DFT results

Calculations on titanium triselenide [Cmcm] with rVV10 yield a softest optical mode frequency at q = 0 (negative if unstable) of 36.35 cm-1.